DFT results

According to vdW-DF, C4H8N2Se4 [C2/m] has a cell volume of 615.4 Å³ and a number of atoms in the cell of 36.
According to PBE+D3(BJ), Ti3HfN4Cl4 [Cmm2] has a cell volume (24 atoms) of 412.3 Å³ and a volume per atom of 17.18 Å³.
At the r²SCAN level, TiZr2HfN4 [P4mm] shows a cell volume of 91.17 Å³ and a number of formula units Z of 1.
At the vdW-DF3-opt2 level, LuS2 [P2_1/c] shows a cell volume (Z = 4) of 225.0 Å³.
At the GFN1-xTB (tight binding) level, MoW3S2Se6 [P3m1] shows a cell volume of 221.6 Å³ and a number of formula units Z of 1.
At the PBEsol+D3(BJ) level, Te [C2] shows a cell volume of 179.5 Å³, a number of atoms in the cell of 6 and a volume per atom of 29.92 Å³.
At the rVV10 level, WSnSSe3 [Pm] shows a cell volume (6 atoms) of 147.7 Å³ and a volume per atom of 24.62 Å³.
At the PBEsol level, RuMnGdGe2 [I-4m2] (remark: not the ground state) shows a cell volume (Z = 2) of 169.8 Å³.
According to PET-MAD-S 1.6+D3(BJ) (machine-learned potential), PbS2 [P4_2/nmc] has a cell volume (6 atoms) of 158.5 Å³ and a volume per atom of 26.41 Å³.
At the r²SCAN level, ilmenite-type SnCaO3 shows a cell volume (hexagonal axes, 30 atoms) of 401.1 Å³ and a volume per atom of 13.37 Å³.
At the r²SCAN level, defect chalcopyrite Ga2CdSe4 [I-4] shows a cell volume of 365.4 Å³, a number of atoms in the cell of 14 and a volume per atom of 26.10 Å³.
At the r2SCAN+rVV10 level, Zr3Te2 [I4/mmm] shows a cell volume of 256.1 Å³, a number of formula units Z of 2 and a volume per atom of 25.61 Å³.